crystal; symmetry; functional; remark; result
AuFe4Ti; #216; PBEsol; "doubtful; without LO-TO splitting"; highest Γ-point phonon frequency 368 cm⁻¹
K2PbCl4; C2/m; r²SCANh; -; computed minimum direct band gap 4.552 eV